At the hybrid DFT (HSE06) level, tetragonal Sc₄SnSb₂Se (space group I4̄2m) shows a unit cell volume of 541.3 Å³ and a number of formula units Z of 2.

According to rev-vdW-DF2, orthorhombic Ni₅Si (space group Cmmm) has a unit cell volume (12 atoms) of 127.2 Å³.